Computed values

Task: estimate the HSE06 result for TaW6Cu [P4/mmm].
Answer: unit cell volume 125.9 Å³ and number of formula units Z 1

Task: estimate the r²SCAN+rVV10 result for BiIn2Se4 [P4/nnc].
Answer: unit cell volume 835.8 Å³, number of atoms in the cell 28 and volume per atom 29.85 Å³

Task: estimate the PBEsol result for monoclinic Y2O3.
Answer: unit cell volume 404.4 Å³, number of atoms in the cell 30 and volume per atom 13.48 Å³

Q: What does r²SCAN+D3(BJ)-ATM give for Sn3ZnO4 [Fmm2]?
A: The unit cell volume (Z = 4) is 540.0 Å³ and the volume per atom is 16.88 Å³.

Q: What does r2SCAN give for Ba2CdH6 [I4/mmm]?
A: The unit cell volume is 267.1 Å³, the number of atoms in the cell is 18 and the volume per atom is 14.84 Å³.

Q: What does PBEsol give for Sc3MgO [Pm-3m]?
A: The unit cell volume (Z = 1) is 87.64 Å³.

Q: What does r2SCAN give for Ti3ON [R3c]?
A: The unit cell volume (hexagonal axes) is 333.3 Å³ and the number of formula units Z is 6.

Task: estimate the r2SCAN result for Ca3Cu4 [R-3m].
Answer: unit cell volume (hexagonal axes, Z = 3) 492.9 Å³

Task: estimate the PBE result for NiPtF6 [R-3].
Answer: unit cell volume (hexagonal axes) 305.8 Å³ and number of formula units Z 3

Task: estimate the MACE-MPA-0 (machine-learned potential) result for TiHf2TaSi4 [Pmmm].
Answer: unit cell volume (Z = 1) 131.4 Å³

Q: What does r2SCAN give for Pt3Ag7 [C2/m]?
A: The unit cell volume (Z = 2) is 330.5 Å³.

Task: estimate the optB86b-vdW result for ureyite (NaCrSi2O6).
Answer: unit cell volume 422.8 Å³ and number of atoms in the cell 40

Task: estimate the rMS-RPBEl result for LaYPS [R3m].
Answer: unit cell volume (hexagonal axes) 293.3 Å³ and number of atoms in the cell 12

Task: estimate the PBEsol result for cubic BN.
Answer: unit cell volume (8 atoms) 46.96 Å³

Q: What does LDA give for AuAg4 [I4/m]?
A: The unit cell volume (10 atoms) is 161.1 Å³.

Task: estimate the r2SCAN result for LiMgZn3P3 [Cm].
Answer: unit cell volume (16 atoms) 281.4 Å³